[PBEsol+DMFT] ZrNiGe2 (zirconium nickel germanide) (space group P4/nmm, tetragonal): linear specific heat coefficient γ = 6.012 mJ/(mol K²)
[PBEsol+DMFT] diiron silicide (Fe2Si) (space group P-62m, hexagonal), at 3 gigapascals: linear specific heat coefficient γ = 39.48 mJ/(mol K²)
[PBEsol+DMFT] MnIr2Zn (space group P4/mmm) (remark: not the ground state): linear specific heat coefficient γ = 18.584 mJ/(mol K²)
[PBEsol+DMFT] WPd4 (space group I4/m): linear specific heat coefficient γ = 9.750 mJ/(mol K²)
[PBEsol+DMFT] MoNi3 intermetallic (space group P6_3/mmc, hexagonal): linear specific heat coefficient γ = 12.952 mJ/(mol K²)
[PBEsol+DMFT] ScTi2In3 intermetallic (space group Cmmm, orthorhombic): linear specific heat coefficient γ = 25.596 mJ/(mol K²)
[PBEsol+DMFT] AlB2-type niobium diboride (NbB2), biaxially strained by +1.6% in the (10-10) plane, cell otherwise fixed: linear specific heat coefficient γ = 2.832 mJ/(mol K²) [experiment: unstrained NbB2 (P6/mmm): Sommerfeld coefficient 2.331 mJ/(mol K²)]
[PBEsol+DMFT] PtPdNi2Si2 (space group P4mm): linear specific heat coefficient γ = 2.088 mJ/(mol K²)
[PBEsol+DMFT] V2CoNi2Si4 (vanadium cobalt nickel silicide) (space group P3m1, trigonal): linear specific heat coefficient γ = 46.386 mJ/(mol K²)
[PBEsol+DMFT] YTi2Co2 (space group I4/mmm): linear specific heat coefficient γ = 11.165 mJ/(mol K²)
[PBEsol+DMFT] IrCoNi2Si2 (iridium cobalt nickel silicide) (space group P4mm, tetragonal), with the lattice vectors of IrPdNi2Si2: linear specific heat coefficient γ = 28.590 mJ/(mol K²)
[PBEsol+DMFT] Ru6CoIr intermetallic (space group Pm-3, cubic): linear specific heat coefficient γ = 29.816 mJ/(mol K²)